{"formula": "tetragonal PH4Br", "sg": "#129", "xc": "r2SCAN+rVV10", "net magnetisation [μB per formula unit]": 0.00}
{"formula": "orthorhombic ThLa2BaSe6", "sg": "#26", "xc": "r2SCAN+rVV10", "net magnetisation [μB per formula unit]": 0.00}